Computed values

Calculations on C12H11N3OS [P-1] with r2SCAN+rVV10 shifted to the HSE06 gap yield an onset of direct absorption at 1 per μm of 3.25 eV, a calculated onset above band gap of 0.05 eV, an onset of direct absorption at 10 per μm of 3.32 eV, a direct absorption at 589 nm of 0.00 per μm and an efficiency of an ideal solar cell 0.5 μm thick by direct absorption of 2.6 %.
With r2SCAN shifted to the HSE06 gap, we obtain for Na4P2O7 [P212121] an onset of direct absorption at 1 per μm of 7.29 eV, a calculated onset above band gap of 0.95 eV, an onset of direct absorption at 10 per μm of 8.14 eV, a direct absorption at 589 nm of 0.00 per μm and an efficiency of an ideal solar cell 0.5 μm thick by direct absorption of 0.0 %.
Calculations on KCuF4 [P21/c] with r2SCAN shifted to the HSE06 gap yield an onset of direct absorption at 1 per μm of 3.62 eV, a calculated onset above band gap of 0.05 eV, an onset of direct absorption at 10 per μm of 3.62 eV, a direct absorption at 589 nm of 0.00 per μm and an efficiency of an ideal solar cell 0.5 μm thick by direct absorption of 0.8 %.
With r2SCAN+rVV10 shifted to the HSE06 gap, we obtain for Rb6CaCl8 [R-3] an onset of direct absorption at 1 per μm of 6.26 eV, a calculated onset above band gap of 0.04 eV, an onset of direct absorption at 10 per μm of 6.98 eV, a direct absorption at 589 nm of 0.00 per μm and an efficiency of an ideal solar cell 0.5 μm thick by direct absorption of 0.0 %.
Calculations on Cs4MnF6 [R-3c] with r2SCAN+U shifted to the HSE06 gap yield an onset of direct absorption at 1 per μm of 5.41 eV, a calculated onset above band gap of 0.87 eV, an onset of direct absorption at 10 per μm of 8.74 eV, a direct absorption at 589 nm of 0.00 per μm and an efficiency of an ideal solar cell 0.5 μm thick by direct absorption of 0.0 %.
Calculations on MgSi16O32 [P2/m] with r2SCAN shifted to the HSE06 gap yield an onset of direct absorption at 1 per μm of 3.30 eV, a calculated onset above band gap of 0.05 eV, an onset of direct absorption at 10 per μm of 3.37 eV, a direct absorption at 589 nm of 0.00 per μm and an efficiency of an ideal solar cell 0.5 μm thick by direct absorption of 2.2 %.
With r2SCAN+rVV10 shifted to the HSE06 gap, we obtain for TlGeBrF2 [P21/m] an onset of direct absorption at 1 per μm of 4.21 eV, a calculated onset above band gap of 0.37 eV, an onset of direct absorption at 10 per μm of 4.31 eV, a direct absorption at 589 nm of 0.00 per μm and an efficiency of an ideal solar cell 0.5 μm thick by direct absorption of 0.0 %.
Calculations on K3NbO(HF2)F5 [C2/c] with r2SCAN shifted to the HSE06 gap yield an onset of direct absorption at 1 per μm of 6.58 eV, a calculated onset above band gap of 0.27 eV, an onset of direct absorption at 10 per μm of 7.47 eV, a direct absorption at 589 nm of 0.00 per μm and an efficiency of an ideal solar cell 0.5 μm thick by direct absorption of 0.0 %.
With r2SCAN+rVV10 shifted to the HSE06 gap, we obtain for Cs2YbBr4 [I4/mmm] an onset of direct absorption at 1 per μm of 3.29 eV, a calculated onset above band gap of 0.43 eV, an onset of direct absorption at 10 per μm of 4.10 eV, a direct absorption at 589 nm of 0.00 per μm and an efficiency of an ideal solar cell 0.5 μm thick by direct absorption of 3.2 %.
Calculations on Mg(VO)2(PO4)2·4H2O [I4/m] with r2SCAN+U shifted to the HSE06 gap yield an onset of direct absorption at 1 per μm of 4.15 eV, a calculated onset above band gap of 0.29 eV, an onset of direct absorption at 10 per μm of 6.82 eV, a direct absorption at 589 nm of 0.00 per μm and an efficiency of an ideal solar cell 0.5 μm thick by direct absorption of 0.0 %.